Simulation summary

* KBaMnO4 in #62: r2SCAN+U lattice vibrational entropy at 50 K 22.4 J/(mol K), lattice vibrational entropy at 100 K 66.5 J/(mol K), lattice vibrational entropy at 200 K 139.3 J/(mol K), lattice vibrational entropy at 298 K 192.5 J/(mol K), lattice vibrational entropy at 600 K 299.6 J/(mol K), lattice vibrational entropy at 1000 K 385.0 J/(mol K)
* cubic Dy2O3: DFT (r2SCAN) lattice vibrational entropy at 50 K 8.5 J/(mol K), lattice vibrational entropy at 100 K 29.5 J/(mol K), lattice vibrational entropy at 200 K 74.0 J/(mol K), lattice vibrational entropy at 298 K 111.0 J/(mol K), lattice vibrational entropy at 600 K 189.0 J/(mol K), lattice vibrational entropy at 1000 K 250.5 J/(mol K); vs expt.: standard entropy = 149.89 J/(mol K) (298 K)
* Ca2(O2)Br3 in C2/m: r2SCAN+rVV10 lattice vibrational entropy at 50 K 37.1 J/(mol K), lattice vibrational entropy at 100 K 100.1 J/(mol K), lattice vibrational entropy at 200 K 192.5 J/(mol K), lattice vibrational entropy at 298 K 253.4 J/(mol K), lattice vibrational entropy at 600 K 367.5 J/(mol K), lattice vibrational entropy at 1000 K 455.0 J/(mol K)
* KPd2O3 in #166: DFT (r2SCAN) lattice vibrational entropy at 50 K 11.4 J/(mol K), lattice vibrational entropy at 100 K 37.2 J/(mol K), lattice vibrational entropy at 200 K 88.8 J/(mol K), lattice vibrational entropy at 298 K 131.4 J/(mol K), lattice vibrational entropy at 600 K 223.8 J/(mol K), lattice vibrational entropy at 1000 K 297.0 J/(mol K)
* ErFeO3 in #62: r2SCAN+U lattice vibrational entropy at 50 K 7.0 J/(mol K), lattice vibrational entropy at 100 K 25.0 J/(mol K), lattice vibrational entropy at 200 K 66.0 J/(mol K), lattice vibrational entropy at 298 K 101.5 J/(mol K), lattice vibrational entropy at 600 K 178.0 J/(mol K), lattice vibrational entropy at 1000 K 239.0 J/(mol K)
* CaGa2As2O7 in #155: DFT (r2SCAN) lattice vibrational entropy at 50 K 28 J/(mol K), lattice vibrational entropy at 100 K 82 J/(mol K), lattice vibrational entropy at 200 K 184 J/(mol K), lattice vibrational entropy at 298 K 266 J/(mol K), lattice vibrational entropy at 600 K 445 J/(mol K), lattice vibrational entropy at 1000 K 590 J/(mol K)
* Mg(XeF2)2(AsF6)2 in #55: r2SCAN+rVV10 lattice vibrational entropy at 50 K 90 J/(mol K), lattice vibrational entropy at 100 K 206 J/(mol K), lattice vibrational entropy at 200 K 401 J/(mol K), lattice vibrational entropy at 298 K 554 J/(mol K), lattice vibrational entropy at 600 K 876 J/(mol K), lattice vibrational entropy at 1000 K 1132 J/(mol K)
* CdI2 in #164: r2SCAN+rVV10 lattice vibrational entropy at 50 K 37.8 J/(mol K), lattice vibrational entropy at 100 K 78.6 J/(mol K), lattice vibrational entropy at 200 K 126.9 J/(mol K), lattice vibrational entropy at 298 K 156.3 J/(mol K), lattice vibrational entropy at 600 K 208.2 J/(mol K), lattice vibrational entropy at 1000 K 246.3 J/(mol K); vs expt.: CdI2 (CdI2 type, P-3m1): standard entropy = 38.5 cal/(mol K) (298 K)
* ordered MoTe1.5Se0.5 in #156: r2SCAN+rVV10 lattice vibrational entropy at 50 K 10.5 J/(mol K), lattice vibrational entropy at 100 K 33.9 J/(mol K), lattice vibrational entropy at 200 K 73.5 J/(mol K), lattice vibrational entropy at 298 K 100.8 J/(mol K), lattice vibrational entropy at 600 K 151.5 J/(mol K), lattice vibrational entropy at 1000 K 189.3 J/(mol K)